Calculations on Mg2 O1 S1 in Pmmn (biaxially strained by -0.8% in the (001) plane) with PBEsol on HSE06 bands+SOC yield an electron mobility (directional average, 300 K) of 69.45 cm2/V·s, a mean electron mobility in the plane of strain at room temperature of 80.25 cm2/V·s and a mobility of electrons along the normal to the strained plane at room temperature of 47.86 cm2/V·s.
With PBEsol on HSE06 bands+SOC, we obtain for Ir1 Si1 Ta1 in F-43m an electron mobility (directional average, 300 K) of 599.6 cm2/V·s, a longitudinal electron mobility (parallel to stress, 300 K) of 599.6 cm2/V·s, an average μe perpendicular to the stress direction at room temperature of 599.6 cm2/V·s, an orientation-averaged mobility of holes at room temperature of 103.1 cm2/V·s, a hole mobility along the stress direction at room temperature of 103.1 cm2/V·s and a mean hole mobility transverse to the applied stress at room temperature of 103.1 cm2/V·s.